Computed values

[LDA] Pb4Bi2Te (R-3m), compare: mixture: volume in LDA = 32.44 Å³ per atom, formation energy in LDA = -0.040 eV per atom